With r²SCAN+rVV10, we obtain for rhombohedral vanadium chloride (VCl3) in R-3, #148 a cell volume (hexagonal axes) of 535.9 Å³, a number of atoms in the cell of 24 and a volume per atom of 22.33 Å³. Calculations on rhombohedral indium gallium aluminum nitride (In3GaAlN5) in R3m, #160 with PET-OMAD-S (machine-learned potential) yield a cell volume (hexagonal axes) of 409.4 Å³, a number of formula units Z of 3 and a volume per atom of 13.65 Å³. Calculations on hexagonal C1 Ge3 in P-6m2, #187 with MACE-MPA-0 (machine-learned potential) yield a cell volume of 146.4 Å³ and a number of formula units Z of 2. With HSE06, we obtain for TaAg2Al5 in I4/mmm a cell volume (Z = 2) of 263.4 Å³ and a volume per atom of 16.46 Å³. With SOGGA, we obtain for tetragonal beryllium cadmium selenide (BeCdSe2) in I-42d, #122 a cell volume of 344.2 Å³, a number of atoms in the cell of 16 and a volume per atom of 21.51 Å³. With PBEsol, we obtain for monoclinic Co3 Ge1 Ni1 Si1 in Pm, #6 a cell volume (Z = 2) of 129.3 Å³. With MACE-MPA-0 (machine-learned potential), we obtain for Ni2In-type MnNiGe a cell volume of 77.94 Å³ and a number of formula units Z of 2. Calculations on monoclinic zirconium molybdenum tin sulfide (ZrMoSn2S8) in C2/m, #12 with PET-MAD-S 1.6 (machine-learned potential) yield a cell volume of 559.4 Å³ and a number of formula units Z of 2. Calculations on cubic F1 N1 Si1 Sn1 Zn6 in F-43m, #216 with HSE06 yield a cell volume (Z = 4) of 627.0 Å³. Calculations on orthorhombic intermetallic MgIr2Al2 in Pmmn, #59 with r2SCAN yield a cell volume (Z = 2) of 160.3 Å³. With MACE-MPA-0 (machine-learned potential), we obtain for rhombohedral cadmium zinc oxide (Cd4ZnO5) in R3m, #160 a cell volume (hexagonal axes, 30 atoms) of 481.7 Å³. With r²SCAN+D3(BJ), we obtain for trigonal S4 Se6 Si1 Sn4 in P3m1, #156 a cell volume of 359.4 Å³ and a number of formula units Z of 1. With r²SCAN+rVV10, we obtain for cryolite-type Na3NiF6 a cell volume (Z = 2) of 236.2 Å³ and a volume per atom of 11.81 Å³. Calculations on tetragonal intermetallic PdPb2 in I4/mcm, #140 with BEEF-vdW yield a cell volume (12 atoms) of 304.2 Å³. Calculations on hexagonal intermetallic InSn4 in P6/mmm, #191 with r2SCAN yield a cell volume (5 atoms) of 136.6 Å³. Calculations on rhombohedral perovskite CsGeI3 with vdW-DF-cx yield a cell volume (hexagonal axes, 15 atoms) of 615.8 Å³.